Simulation summary

rhombohedral RbPbBr3 (space group No. 167); DFT-r2SCAN; unit cell volume (hexagonal axes, 30 atoms) 1182 Å³; volume per atom 39.41 Å³
orthorhombic LaZr2Sn (space group No. 63); DFT-r2SCAN; unit cell volume 448.0 Å³; number of formula units Z 4; volume per atom 28.00 Å³
hexagonal Ti3Co2Al3 (space group No. 189); EAM (force field) (remark: doubtful: it relaxed to a cell whose proportions differ from the given one's by over 8%); unit cell volume 130.4 Å³; number of formula units Z 1
cubic RbCaF3; DFT-r2SCAN; unit cell volume (5 atoms) 88.05 Å³; volume per atom 17.61 Å³
orthorhombic ScHf2In3 (space group No. 65); PET-MAD-S 1.6 (machine-learned potential); unit cell volume (12 atoms) 257.4 Å³
monoclinic Cs4Fe2Mo2O11 (space group No. 11); DFT-r2SCAN; unit cell volume 907.1 Å³; number of formula units Z 2
InAlO3 (space group R3c); SevenNet-0 (machine-learned potential); unit cell volume (hexagonal axes) 316.8 Å³; number of formula units Z 6
rhombohedral RuNiGe2Si2 (space group No. 166); DFT-PBEsol; unit cell volume (hexagonal axes) 268.1 Å³; number of atoms in the cell 18; volume per atom 14.89 Å³